DFT results

[DFT-HSE06] wurtzite AlN, pair made of Al-site Sc and Al-site Ge (ScAl–GeAl) (remark: shallow levels aren't counted): highest stable charge = 1 e
[DFT-HSE06] wurtzite GaN, pair made of N-site S and N-site F (SN–FN) (remark: shallow levels aren't counted): highest stable charge = 3 e, lowest stable charge = 1 e
[DFT-HSE06] baddeleyite-type HfO2, pair made of Hf-site Sn and O-site N (SnHf–NO) (remark: the host may rearrange around N_O–Sn_Hf(+5); shallow levels aren't counted): highest stable charge = 5 e
[DFT-HSE06] 4H-SiC, pair made of F in an interstitial position and Si-site B (F_i–B_Si) (remark: B_Si–F_i can rearrange into a lower defect; shallow levels aren't counted): highest stable charge = 0 e, lowest stable charge = -2 e